Computed values

Q: What does r²SCAN give for SrNi3B (No. 74)?
A: The volume of the unit cell is 293.0 Å³ and the number of atoms in the cell is 20.

Task: estimate the rVV10 result for SnZnTiTe4 (No. 160).
Answer: cell volume (hexagonal axes) 640.9 Å³ and number of atoms in the cell 21

Q: What does r2SCAN+rVV10 give for SrLaAgSe2S (Cmcm)?
A: The unit cell volume is 624.0 Å³ and the number of formula units Z is 4.

Task: estimate the MACE-MPA-0 (machine-learned potential) result for HfV5CN5 (No. 156).
Answer: unit cell volume (12 atoms) 115.3 Å³